Simulation summary

formula & space group & system & theory & remark & result \\
\hline
HfTi3C2As2 & P3m1 & - & DFT (r2SCAN) & - & mean interband ε″ (800–2500 nm) 19 \\
scandium nickel antimonide Sc$_{2}$NiSb & #38 & - & DFT (PBEsol) & without LO-TO splitting & highest optical phonon frequency at Γ 246 cm^-1 \\
Cu2Sb-type MnAlGe & P4/nmm & Ni substituting for Ge, 12.5% Ni & vdW-DF-cx & - & DOS within ~0.4 eV of E$_{F}$ 0.456 states/eV per atom; spin polarization near the Fermi level -11.06 %; total spin magnetic moment of the cell 14.97 μB; highest spin moment of any atom 1.990 μB \\
rubidium sodium phosphide RbNa$_{2}$P & #59 & - & r2SCAN+rVV10 & - & V/N 29.3 Å^3/atom \\
magnesium nickel oxide Mg$_{3}$NiO$_{4}$ & #166 & - & r2SCAN+U & - & V/N 9.2 Å^3/atom \\
KVCl$_{2}$F & #123 & - & r2SCAN + SOC & - & local orbital moment on V for spin quantisation along the c axis -0.027 μB; orbital contribution to the V magnetic moment with spins oriented along the a axis -0.027 μB \\
magnesium zinc oxide MgZn$_{7}$O$_{8}$ & #8 & - & DFT (r2SCAN) & - & conduction-band density-of-states effective mass 0.23 mₑ; effective density of states in the conduction band at 300 K 2.7e+18 cm^-3; CB1–CB2 separation 4.45 eV; effective hole mass 2.1 mₑ; density of states effective mass of holes 3.1 mₑ; effective density of states for holes at T = 300 K 1.4e+20 cm^-3 \\
LaC2 on AlGaN2(0001) & - & - & DFT (r2SCAN) & - & specific interface energy γ$_{i}$ 0.62 J/m² \\
C$_{15}$H$_{11}$ClN$_{2}$O$_{3}$ & #2 & - & hybrid DFT (HSE06) & - & theoretical band gap E$_{g}$ 4.29 eV \\
tin fluoride SnF$_{3}$ & #148 & - & DD-RSH-CAM with spin-orbit coupling & - & theoretical DD-RSH-CAM minimum direct gap minus fundamental gap 0.29 eV \\
C15H12N4 & P-1 & - & r2SCAN+rVV10 & - & conduction-band density-of-states effective mass 3.9 mₑ; effective density of states in the conduction band at 300 K 2e+20 cm^-3; CB1–CB2 separation 0.02 eV; effective hole mass 7.0 mₑ; density of states effective mass of holes 11 mₑ; effective density of states for holes at T = 300 K 9.6e+20 cm^-3 \\
TlSe-type InGaTe2 & I4/mcm & Pb substituting for In, 1 in 8 & optB86b-vdW & doubtful: it includes the strain energy of another functional's geometry & substitution energy 0.19 eV \\